Formula; Space group; Theory; Result
Nb2CuRh; C2/m; r2SCAN meta-GGA; "unit cell volume 364.5 Å³; number of atoms in the cell 24"
Mg6AgSb; Amm2; PET-OMat-S (machine-learned potential); "unit cell volume 356.1 Å³; number of atoms in the cell 16"
ScSeCl; Pmmn; r2SCAN+rVV10; "unit cell volume 148.0 Å³; number of atoms in the cell 6"
Cd2MgSe2Te; Immm; r2SCAN+rVV10; unit cell volume (Z = 2) 283.6 Å³
Hg₃Zn₃Se₅Te; P3m1, trigonal; GGA-PBEsol; "unit cell volume 317.7 Å³; number of formula units Z 1; volume per atom 26.47 Å³"
copper platinum selenide (CuPt₄Se₈); F4̄3m, cubic; r2SCAN meta-GGA; "unit cell volume (52 atoms) 1142 Å³; volume per atom 21.96 Å³"
Ag₂In₂SeSTe₂; C2, monoclinic; MS-PBEl; "unit cell volume 484.3 Å³; number of atoms in the cell 16"
Pd9Cu2Bi; P4/mmm; r2SCAN meta-GGA; "unit cell volume 182.0 Å³; number of formula units Z 1; volume per atom 15.17 Å³"
2H-WS₂; -; PET-OMAD-S+D3(BJ) (machine-learned potential); unit cell volume (Z = 2) 99.16 Å³
Ge6SSeTe4; P3m1; rVV10; "unit cell volume (Z = 1) 327.0 Å³; volume per atom 27.25 Å³"
CoFe2In3GaO10; R3m; r2SCAN+U; unit cell volume (hexagonal axes, 51 atoms) 600.3 Å³
RhPdGe2; Pmc21; r2SCAN meta-GGA; unit cell volume (Z = 2) 124.8 Å³